Ba2CrO5SSb [I4mm, No. 107] by SevenNet-0 (machine-learned potential) → unit-cell volume (20 atoms) 306.1 Å³
AgZnGa6 [C2/m] by DFT-r2SCAN → unit-cell volume 291.5 Å³, number of formula units Z 2
TaW3S7Te [P3m1] by optB86b-vdW → unit-cell volume 229.8 Å³, number of formula units Z 1
F8MgTl2 [C2/m, No. 12] by DFT-r2SCAN → unit-cell volume (22 atoms) 287.1 Å³
Al4SSe3 [P3m1, No. 156] by DFT (LDA) → unit-cell volume 186.2 Å³, number of formula units Z 1
AgB3Zr2 [R-3m, No. 166] by DFT-r2SCAN → unit-cell volume (hexagonal axes) 458.3 Å³, number of atoms in the cell 36, volume per atom 12.73 Å³
LaSbSc2O6 [R32] by DFT-PBEsol → unit-cell volume (hexagonal axes, Z = 3) 386.1 Å³
Sn3Si7 [R3m] by DFT-PBEsol → unit-cell volume (hexagonal axes) 720.1 Å³, number of formula units Z 3
AlO3Y [R-3c, No. 167] by DFT-r2SCAN → unit-cell volume (hexagonal axes, Z = 6) 302.6 Å³, volume per atom 10.09 Å³
Y2AgAl7 [P-4m2] by OFR2 → unit-cell volume 193.4 Å³, number of atoms in the cell 10, volume per atom 19.34 Å³
Ag3AsI6 [R3, No. 146] by DFT-r2SCAN → unit-cell volume (hexagonal axes) 1163 Å³, number of formula units Z 3
PdSi2Se5 [Amm2] by optB86b-vdW → unit-cell volume 405.8 Å³, number of formula units Z 2, volume per atom 25.36 Å³